{"compound": "ZnCo2O4", "space_group": "R3m", "method": "r²SCAN", "unit-cell volume (hexagonal axes) [Å³]": 402.8, "number of atoms in the cell": 42, "volume per atom [Å³]": 9.590}
{"compound": "Pb2BiNbO6", "space_group": "P4/mmm, no. 123", "method": "PBE", "unit-cell volume [Å³]": 157.4, "number of atoms in the cell": 10}
{"compound": "Ta5VCo10", "space_group": "Immm, no. 71", "method": "r²SCAN", "remark": "doubtful: it relaxed to a cell whose proportions differ from the given one's by over 8%", "conventional cell volume (32 atoms) [Å³]": 415.6}
{"compound": "NaAu2As", "space_group": "Cmcm", "method": "PET-MAD-S 1.6+D3(BJ) (machine-learned potential)", "cell volume V (Z = 4) [Å³]": 346.7}